r2SCAN+rVV10 run on PdAl2S4 (No. 136) finished: magnetic moment = 0.00 μB/atom
r2SCAN run on NaSrNiGa (No. 63) finished: magnetic moment = 0.00 μB/atom